When ordered RuCuZn₁.₅Cd₀.₅ in Fmmm, No. 69 is calculated with r2SCAN meta-GGA, the longest center-to-vertex distance in the Zn coordination polyhedron is 2.846 angstrom.